1. NiPd₂Cu [P4/mmm]: DFT (r2SCAN) magnetization 0.29 T, degree of spin polarisation at the Fermi energy -57 %
2. BaMg₂O₃ [Immm], pressure: 8 GPa: DSH computed lowest direct bandgap 6.553 eV
3. Ba₄N₂BrI [R-3m]: hybrid DFT (HSE06) cell volume per atom 30.5 Å³ per atom
4. YPu₅P₆ [C2/m]: DFT (r2SCAN) worst-axis ρ0λ 84.8 ×10⁻¹⁶ Ω m², transport spin polarization -62 %
5. KRaSiO₃(OH) [P2₁]: DFT (r2SCAN) hole mass mh at 2 degrees from [10−1] 4.7 m_0, m*h,b 5.8 m_0, effective mass of holes in the [101] direction 14 m_0
6. RbCuVTe₃ [P2₁/m]: r2SCAN+rVV10 electron occupation of the 4p subshell per rubidium atom 6.0, occupied Rb 4p band center relative to the valence band maximum -11.69 eV, electron occupation of the 3d subshell per copper atom 9.8, occupied Cu 3d band center relative to the valence band maximum -2.72 eV, electron occupation of the 3d subshell per vanadium atom 3.8, occupied V 3d band center relative to the valence band maximum -1.39 eV
7. HfMnIrSn [F-43m]: AM05 (remark: doubtful: the gap is so narrow that the bands may be crossed or inverted) computed energy gap 0.14 eV
8. C₁₇H₁₅N₅O₂ [P1]: r2SCAN+rVV10 computed energy gap 1.89 eV
9. HoPdGa [Pnma]: DFT (r2SCAN) Im ε_inter at ħω = 0.5 eV 75, Im ε_inter at ħω = 0.75 eV 61, Im ε_inter at ħω = 1 eV 37, Im ε_inter at ħω = 1.25 eV 28, Im ε_inter at ħω = 1.5 eV 20, Im ε_inter at ħω = 2 eV 13
10. Ba₂SrCaSb₂O [Immm]: r2SCAN+rVV10 K/G 1.57, speed of sound (longitudinal) 4.05 km s⁻¹, vt 2.38 km s⁻¹, vm 2.64 km s⁻¹, Debye temperature TD 249 K, κL,min 0.49 W m⁻¹ K⁻¹
11. Ag3CuTa12O32 [P2], no spin: hybrid DFT (HSE06) computed energy gap 3.08 eV
12. BaAl₂Te₄ [P4/nbm]: r2SCAN+rVV10 average vibrational frequency of the barium atoms 74 cm-1, average vibrational frequency of the aluminum atoms 279 cm-1, average vibrational frequency of the tellurium atoms 97 cm-1
13. SmCo₂Ge₂ [I4/mmm]: DFT (r2SCAN) density of electronic states at εF 0.52 per eV per atom
14. Mn(SCN)₂ [C2/m]: r2SCAN+rVV10 modulus of elasticity in shear 11 GPa, Young's modulus 29 GPa
15. RhIrPt [P3m1]: DFT (r2SCAN) ΔEf 0.01 eV atom⁻¹
16. NiAs-type MgSe, negative charge carriers (e⁻): HSE06+SOC peak τ-scaled power factor σS²/τ at room temperature 15 ×10¹⁰ W/(m K² s), peak τ-scaled power factor σS²/τ at 600 K 50 ×10¹⁰ W/(m K² s), peak τ-scaled power factor σS²/τ at 900 K 93 ×10¹⁰ W/(m K² s)
17. Zr/InGaP₂(110) contact: DFT (r2SCAN) specific interfacial energy -2.04 J/m^2
18. YBiTe₃ [P2₁/m]: r2SCAN+rVV10 elastic constant C44 15.8 GPa, elastic constant C55 15.9 GPa, elastic constant C66 14.0 GPa, elastic constant C15 0.0 GPa, elastic constant C25 1.2 GPa, elastic constant C35 5.5 GPa
19. NiSe2 [C2/m], +2.4% biaxial strain in the (001) plane: DFT-PBEsol electronic density of states near the Fermi level (within about 0.2 eV) 0.547 states/eV per atom, strain energy per atom 9.924 meV per atom, mean biaxial stress (tension positive) 3.743 GPa
20. SeO₂Cl₂ [Fdd2], pressure: 2 GPa: HSE06+D3 computed lowest direct bandgap 4.323 eV
21. YMn₂GeC [Cmcm]: DFT (r2SCAN) volume scaling exponent of the magnetic moment 1.61, hydrostatic bulk modulus 95.4 GPa
22. CsAuSe₂ [P4/mbm]: DFT (r2SCAN) ΔEf -0.73 eV atom⁻¹
23. Ta₂Pd₉Au [P4/mmm], neutral Pd_Ta defect, 24-atom supercell, referenced to the pure elements: DFT-PBEsol E_f 2.21 eV
24. YAuIn2 [I4/mmm]: DFT (r2SCAN) Im ε_inter at ħω = 0.5 eV 66, Im ε_inter at ħω = 0.75 eV 61, Im ε_inter at ħω = 1 eV 58, Im ε_inter at ħω = 1.25 eV 57, Im ε_inter at ħω = 1.5 eV 40, Im ε_inter at ħω = 2 eV 19